Simulation summary

At the r2SCAN level, monoclinic Zn2IrCa2 [C2/m] shows a Fermi-level DOS projected onto Ca 3d orbitals (per eV per Ca atom) of 0.36, a Fermi-level DOS projected onto Ir 5d orbitals (per eV per Ir atom) of 0.36 and a Fermi-level DOS projected onto Zn 3d orbitals (per eV per Zn atom) of 0.008.
According to r2SCAN, monoclinic CoFeLa2Ge2C [Cm] has a Fermi-level DOS projected onto C 2p orbitals (per eV per C atom) of 0.072.
At the r²SCAN+rVV10 level, monoclinic Y6Sb2AsTe3 [C2/m] shows a Fermi-level DOS projected onto Te 5p orbitals (per eV per Te atom) of 0.071.
According to r²SCAN+rVV10, hexagonal AlY6Te2 [P-62m] has a Fermi-level DOS projected onto Y 4d orbitals (per eV per Y atom) of 0.95, a Fermi-level DOS projected onto Al 3p orbitals (per eV per Al atom) of 0.16, a Fermi-level DOS projected onto Te 5s orbitals (per eV per Te atom) of 0.012 and a Fermi-level DOS projected onto Te 5p orbitals (per eV per Te atom) of 0.045.
According to r2SCAN, orthorhombic ZnPtNi [Amm2] has a Fermi-level DOS projected onto Ni 3d orbitals (per eV per Ni atom) of 0.81, a Fermi-level DOS projected onto Pt 5d orbitals (per eV per Pt atom) of 0.33 and a Fermi-level DOS projected onto Zn 3d orbitals (per eV per Zn atom) of 0.011.
At the r2SCAN level, rhombohedral AlGa4Ag2 [R-3m] shows a Fermi-level DOS projected onto Ag 4d orbitals (per eV per Ag atom) of 0.044, a Fermi-level DOS projected onto Ga 4s orbitals (per eV per Ga atom) of 0.094, a Fermi-level DOS projected onto Ga 4p orbitals (per eV per Ga atom) of 0.20 and a Fermi-level DOS projected onto Al 3p orbitals (per eV per Al atom) of 0.18.
According to r2SCAN, tetragonal In8AgLa2 [P4/mmm] has a Fermi-level DOS projected onto La 5d orbitals (per eV per La atom) of 0.52, a Fermi-level DOS projected onto La 4f orbitals (per eV per La atom) of 0.14, a Fermi-level DOS projected onto Ag 4d orbitals (per eV per Ag atom) of 0.074, a Fermi-level DOS projected onto In 5s orbitals (per eV per In atom) of 0.087 and a Fermi-level DOS projected onto In 5p orbitals (per eV per In atom) of 0.29.
According to r2SCAN, tetragonal Al3MgBa [I-4m2] has a Fermi-level DOS projected onto Ba 5d orbitals (per eV per Ba atom) of 0.52 and a Fermi-level DOS projected onto Al 3p orbitals (per eV per Al atom) of 0.34.
At the r2SCAN level, hexagonal Cu3Si [P63/mmc] shows a Fermi-level DOS projected onto Cu 3d orbitals (per eV per Cu atom) of 0.11 and a Fermi-level DOS projected onto Si 3p orbitals (per eV per Si atom) of 0.44.
According to r²SCAN+rVV10, monoclinic GaBa2GeAs [P21/m] has a Fermi-level DOS projected onto As 4p orbitals (per eV per As atom) of 0.017.
At the r2SCAN level, Pd5AuTe [P4/mmm] shows a Fermi-level DOS projected onto Pd 4d orbitals (per eV per Pd atom) of 0.36, a Fermi-level DOS projected onto Au 5d orbitals (per eV per Au atom) of 0.28, a Fermi-level DOS projected onto Te 5s orbitals (per eV per Te atom) of 0.053 and a Fermi-level DOS projected onto Te 5p orbitals (per eV per Te atom) of 0.54.
According to r2SCAN, monoclinic Al11RhMg [C2/m] has a Fermi-level DOS projected onto Rh 4d orbitals (per eV per Rh atom) of 0.37 and a Fermi-level DOS projected onto Al 3p orbitals (per eV per Al atom) of 0.24.
According to r2SCAN, SrCaCuGe3 [Fmmm] has a Fermi-level DOS projected onto Sr 4d orbitals (per eV per Sr atom) of 0.21, a Fermi-level DOS projected onto Ca 3d orbitals (per eV per Ca atom) of 0.12, a Fermi-level DOS projected onto Cu 3d orbitals (per eV per Cu atom) of 0.033, a Fermi-level DOS projected onto Ge 4s orbitals (per eV per Ge atom) of 0.002 and a Fermi-level DOS projected onto Ge 4p orbitals (per eV per Ge atom) of 0.13.
At the r2SCAN level, cubic InNi3N [Pm-3m] shows a Fermi-level DOS projected onto Ni 3d orbitals (per eV per Ni atom) of 0.35, a Fermi-level DOS projected onto In 5s orbitals (per eV per In atom) of 0.048, a Fermi-level DOS projected onto In 5p orbitals (per eV per In atom) of 0.093 and a Fermi-level DOS projected onto N 2p orbitals (per eV per N atom) of 0.23.
At the r2SCAN level, tetragonal ordered BaPt2Sb1.5As0.5 [P-4m2] shows a Fermi-level DOS projected onto Ba 5d orbitals (per eV per Ba atom) of 0.48, a Fermi-level DOS projected onto Pt 5d orbitals (per eV per Pt atom) of 0.43, a Fermi-level DOS projected onto Sb 5s orbitals (per eV per Sb atom) of 0.056, a Fermi-level DOS projected onto Sb 5p orbitals (per eV per Sb atom) of 0.56, a Fermi-level DOS projected onto As 4s orbitals (per eV per As atom) of 0.093 and a Fermi-level DOS projected onto As 4p orbitals (per eV per As atom) of 0.45.
According to r2SCAN, μ-Fe7Nb6 [R-3m] has a Fermi-level DOS projected onto Nb 4d orbitals (per eV per Nb atom) of 0.90 and a Fermi-level DOS projected onto Fe 3d orbitals (per eV per Fe atom) of 0.54.